Simulation summary

Formula	Symmetry	Theory	Result
2H-Se$_2$W	-	PET-OMAD-S+D3(BJ) (machine-learned potential)	cell volume 113.0 Å³; number of formula units Z 2
B1 BaTe	-	DFT-PBEsol	conventional cell volume (8 atoms) 334.5 Å³
AsPtSr$_2$	Fm$\bar{3}$m, cubic	DFT (r2SCAN)	conventional cell volume 414.9 Å³; number of atoms in the cell 16
GaGd$_2$O$_7$Sb	Imma, orthorhombic	DFT (r2SCAN)	cell volume V 542.5 Å³; number of atoms in the cell 44